DFT results

orthorhombic LiSi₂N₃ (space group Cmc2₁, no. 36), Si-on-N antisite defect, 4a position with (x, y, z) = (0, 0.23, 0.57)
functional: r2SCAN with HSE06 band edges
remark: further charges may be stable
transition level above valence band (0/-1): 3.51 eV
transition level below conduction band (0/-1): 3.00 eV